Simulation summary

Task: estimate the DFT-PBEsol result for CrBe4H4 (space group I4/mmm).
Answer: theoretical band gap 0.00 eV

Task: estimate the rVV10 result for NbAlMo6 (space group No. 123) (+3% biaxial strain in the (001) plane).
Answer: theoretical band gap 0.00 eV

Task: estimate the DFT-HSE06 result for Sr4TiGeO8 (space group No. 65).
Answer: theoretical band gap 4.64 eV

Q: What does DFT-HSE06 give for Pm(SeO3)Cl (space group No. 62) (remark: 4f levels left out)?
A: The theoretical band gap is 6.02 eV.

Q: What does DFT (LDA) give for Hf3Zr3FeSn2 (space group No. 189)?
A: The theoretical band gap is 0.00 eV.

Task: estimate the DFT-HSE06 result for Rb2NiFeS4 (space group No. 70).
Answer: theoretical band gap 1.24 eV

Task: estimate the DFT-HSE06 result for AuPuBr4 (space group No. 15).
Answer: theoretical band gap 3.10 eV

Q: What does DFT-r2SCAN give for Rh2Ni (space group No. 164)?
A: The theoretical band gap is 0.00 eV.

Task: estimate the DFT-r2SCAN result for Ca2RhO3 (space group Immm).
Answer: theoretical band gap 0.00 eV

Q: What does DFT (LDA) give for Ta2Ni2AlIn (space group No. 115) (on the lattice of Ta2Pt2AlIn) (remark: doubtful: the gap is so narrow that the bands may be crossed or inverted)?
A: The theoretical band gap is 0.14 eV.

Q: What does DFT-r2SCAN give for V2RhGa (space group Pmmn)?
A: The theoretical band gap is 0.00 eV.

Q: What does SOGGA give for the (10-10) surface of Y6PdBi2 (space group P-62m) (21.7 Å film)?
A: The theoretical band gap is 0.00 eV.